Computed values

At the r2SCAN+rVV10 level, Na2Se2 (P63/mmc) (at 300 K) shows a lattice thermal conductivity within one 100 nm grain (a) of 1.2 W/(m K), a lattice thermal conductivity within one 100 nm grain (b) of 1.2 W/(m K) and a lattice thermal conductivity within one 100 nm grain (c) of 0.88 W/(m K).